{"formula": "zirconium titanium lead sulfide ZrTiPbS2", "sg": "No. 63", "xc": "GGA-PBEsol", "unit cell volume (Z = 4) [Å³]": 400.2}
{"formula": "B1 N1", "sg": "No. 187", "xc": "rev-vdW-DF2", "conventional cell volume [Å³]": 35.36, "number of formula units Z": 2}
{"formula": "barium molybdenum oxide Ba3Mo2O7", "sg": "No. 139", "xc": "PBE0", "unit cell volume [Å³]": 354.2, "number of formula units Z": 2}
{"formula": "niobium chromium telluride NbCrTe5", "sg": "No. 11", "xc": "PET-OMat-S (machine-learned potential)", "volume of the conventional unit cell (Z = 2) [Å³]": 395.5, "volume per atom [Å³]": 28.25}